compound & symmetry & method & mean atomic volume [Å^3/atom] \\
\hline
InGa3As3Bi & R3m & r2SCAN & 26.3 \\
Hf2Te & C2/m & r2SCAN & 24.1 \\
PuCm6O12 & R-3 & r²SCAN+U & 15.2 \\
ThCoSb & F-43m & r2SCAN & 22.9 \\